Simulation summary

rhombohedral nickel(II) telluride (NiTe) (space group R3m) / DFT-r2SCAN / net moment 0.00 μB/formula unit
orthorhombic Y2B3H (space group Cmcm) / DFT-r2SCAN / net moment 0.00 μB/formula unit
HfCo2Al (space group P4/mmm) / AM05+SOC / net moment 0.00 μB/formula unit
monoclinic AgBS3 (space group P21/c) / DFT-r2SCAN / net moment 0.00 μB/formula unit
hexagonal K3Se2Cl (space group P-62m) / HSEsol / net moment 0.00 μB/formula unit
trigonal MgLi4Ge (space group P-3m1) / DFT-r2SCAN (remark: the magnetic order is undecided) / net moment 0.32 μB/formula unit
Ca5Ni9As7 (space group P-6) / DFT-r2SCAN / net moment 0.00 μB/formula unit
MgAl2Te4 (space group R-3m) / optB88-vdW / net moment 0.00 μB/formula unit
Li2CS3 (space group C2/c) / DFT-r2SCAN / net moment 0.00 μB/formula unit
monoclinic ZnSiAsP (space group Cc) / DFT-r2SCAN / net moment 0.00 μB/formula unit
FeRu3 (space group I4/mmm) / BEEF-vdW / net moment 0.00 μB/formula unit
TiMnCrO6 (space group P312) / MS2 (remark: not the ground state) / net moment 5.00 μB/formula unit